Computed values

According to DFT (LDA), FeOI (space group No. 13) has a conventional cell volume (6 atoms) of 110.2 Å³ and a volume per atom of 18.37 Å³.
According to DFT (r2SCAN), TiZn2GeN4 (space group No. 82) has a conventional cell volume of 186.6 Å³ and a number of formula units Z of 2.